Compound	Symmetry	Method	Remark	Result
Ni6O7	P-1, no. 2	HSE06	-	atomic volume 9 Å³/atom
Sr2PdAuN	P4/mmm	PBEsol	doubtful; without LO-TO splitting	highest optical phonon frequency at Γ 684 cm⁻¹
Ti3CuO	Cmcm, no. 63	phonons alone in r²SCAN, at 300 K	-	conduction-electron mean free path at 300 K calculated with r2SCAN plus any correction for spin-orbit interaction 2.0 nm; intrinsic (phonon-limited) resistivity ρ at 300 K 88.69 μΩ cm
La2CuAlS5	Cmc21, no. 36	r2SCAN	-	one-dimensional rms displacement of La atoms at 298 K 0.086 Å; one-dimensional rms displacement of Cu atoms at 298 K 0.131 Å; one-dimensional rms displacement of Al atoms at 298 K 0.089 Å; one-dimensional rms displacement of S atoms at 298 K 0.090 Å